First-principles data

Task: estimate the r²SCAN result for cubic iron nickel nitride (Fe₃Ni₂N) (No. 213).
Answer: electronic density of states at the Fermi level N(E_F) 0.82 per eV per atom

Q: What does r²SCAN give for tetragonal Sr-Ag-Zn-Ga compound Sr₂Ag₃Zn₄Ga (No. 115)?
A: The electronic density of states at the Fermi level N(E_F) is 0.46 per eV per atom.

Task: estimate the r²SCAN result for hexagonal barium gallium aluminum germanide (Ba₅Ga₂Al₃Ge) (No. 187).
Answer: electronic density of states at the Fermi level N(E_F) 0.24 per eV per atom

Task: estimate the r²SCAN result for cubic Hf-Ni-Pt-Ga compound HfNiPtGa (No. 216).
Answer: electronic density of states at the Fermi level N(E_F) 0.57 per eV per atom